Computed values

r2SCAN+DMFT at 600 K run on triclinic CuSiO3 in No. 2 finished: magnetic ions' share of the states at the poorer edge of the gap by DMFT, taken as 0 if there is no gap or a wide band sets it = 55 %